rock-salt KF: calculated and measured properties

Young's modulus
- calculated, GGA-PBEsol: 46.82 GPa
- calculated, GGA-PBE: 42.31 GPa
- calculated, r2SCAN+D4: 47.2 GPa
- calculated, AM05: 42.5 GPa
- calculated, r2SCANh: 47.1 GPa
- calculated, rVV10: 48.5 GPa
- calculated, MACE-MPA-0+D3(BJ) (machine-learned potential): 46.21 GPa
- calculated, revPBE: 35.6 GPa
- calculated, DFT-LDA: 54.87 GPa
- calculated, PBE0: 44.9 GPa
- calculated, HSE06+D3: 49.7 GPa
- calculated, HSE: 45 GPa
- calculated, r²SCAN: 46.5 GPa
- calculated, PBE+D4: 43.71 GPa
- experiment: 42.58 GPa (NaCl structure, polycrystal, 298 K, Voigt-Reuss-Hill average of single-crystal constants, from single-crystal elastic constants)
- experiment: 41 GPa

Heat capacity at 300 K
- calculated, r2SCAN, quasi-harmonic to first order, at constant pressure, with the electrons' part, if any: 49.2 J/(K mol KF)
- calculated, DFT-LDA: 48.28 J/(K mol KF)
- calculated, GGA-PBE: 50 J/(K mol KF)
- calculated, PET-OMAD-S (machine-learned potential): 50.18 J/(K mol KF)
- calculated, GGA-PBEsol: 49.4 J/(K mol KF)
- experiment: 49 J/(mol K) (heat capacity, 298 K)
- experiment: 49.04 J/(mol K) (heat capacity, 298 K)
- experiment: 11.79 cal/(mol K) (heat capacity)
- experiment: 49.6 J/(mol K) (heat capacity, 323 K)

Shear modulus
- calculated, SevenNet-0 (machine-learned potential): 13.24 GPa
- calculated, BEEF-vdW: 16.1 GPa
- calculated, r2SCAN0: 18.8 GPa
- calculated, vdW-DF3-opt2: 18.8 GPa
- calculated, GGA-PBEsol: 18.39 GPa
- calculated, r²SCAN: 18.1 GPa
- calculated, PBE+D3: 17.9 GPa
- calculated, PBE0: 17.8 GPa
- calculated, rVV10: 19 GPa
- calculated, rev-vdW-DF2: 18.4 GPa
- calculated, HSE: 17.8 GPa
- calculated, GGA-PBE: 16.77 GPa
- calculated, DFT-LDA: 21.21 GPa
- calculated, vdW-DF-cx: 17.3 GPa
- experiment: 16.41 GPa (rock salt, 300 K, Hill average of single-crystal constants, ultrasonic pulse)